formula	space group	case	functional	remark	result
Co4NbSn2Zr	P4/mmm	-	r²SCAN+rVV10	-	density 9.19 g/cm3; signed distance to the hull of all other phases (positive above) 20 meV per atom; atomisation energy per atom 5.27 eV per atom; D(E_F) 0.17 per eV per atom
Ga2InMg4	R-3m	-	DFT-r2SCAN	-	density of electronic states at ε_F 0.28 per eV per atom
CsCa(N3)3·H2O	P-1	holes	r²SCAN+SOC	The holes are so heavy that they may hop rather than move in bands, which the calculation assumes	thermopower at 900 K for a doping level of 1e+18 cm⁻³ 838 μV/K; thermopower at 900 K for a doping level of 1e+19 cm⁻³ 639 μV/K; thermopower at 900 K for a doping level of 1e+20 cm⁻³ 441 μV/K; thermopower at 900 K for a doping level of 1e+21 cm⁻³ 247 μV/K
Ag6Au2Pd3	P-1	-	DFT-r2SCAN	-	ρλ along the worst axis 17.4 ×10⁻¹⁶ Ω m²
Se3TeV2	P-6m2	-	r²SCAN+rVV10	-	closest V–Se contact distance 2.51 Å; closest V–Te contact distance 2.67 Å
FeMo2Pt	P4/mmm	-	DFT-r2SCAN	-	modulus of rigidity (G) 123 GPa; Young modulus 315 GPa; Poisson's ratio ν 0.28; density 12.9 g/cm3; bulk modulus (K) 240 GPa; universal anisotropy index (5G_V/G_R + K_V/K_R − 6) 1.2
Sc12C5N	C2/m	-	DFT-r2SCAN	the magnetic order is undecided	max. atomic moment 0.12 μB; saturation magnetic polarisation J_s 0.02 T; Fermi-level spin polarization magnitude 2 %
Cd2MgO8P2	P-1	-	DFT-r2SCAN	-	conduction-band effective mass 0.45 m₀
Ba2MnO6Zr	Fm-3m	-	DFT-r2SCAN	not the ground state; doubtful	conduction-band effective mass 0.50 m₀
Pu3Si2	P4/mbm	-	rev-vdW-DF2+U	-	theoretical band gap E_g 0.00 eV
AuCu2Pd6Zn3	Cmmm	-	MACE-MPA-0 (machine-learned potential)	-	cell volume per atom 14.7 Å³/atom
Br2PoSr2	P-3m1	-	r²SCAN+rVV10	-	average Sr Bader charge 1.54 e; average Po Bader charge -1.43 e; average Br Bader charge -0.83 e
Br5Ca2IK2	P1	-	DFT-PBEsol	-	low-frequency dielectric constant 5.9
CaCl6Pb2	P42/mnm	-	r²SCAN shifted to the HSE06 gap+SOC	-	n_o(589 nm) 1.97; n_c(589 nm) 2.02
CuF2Se6	P-1	-	r²SCAN+rVV10	-	conduction-band effective mass 2.10 m₀
ClRhS	P3m1	-	r²SCAN+rVV10	-	electric field gradient V_zz at Rh -3.55 ×10²¹ V/m²; η_Q(Rh) 0.00; electric field gradient V_zz at S -9.90 ×10²¹ V/m²; η_Q(S) 0.00; magnitude of e²qQ/h at the S site 16.6 MHz; highest S NQR frequency 8.30 MHz